At the r²SCAN level, Sc6CuSn2 (P-62m) shows a Fermi-level density of states of 0.63 per eV per atom.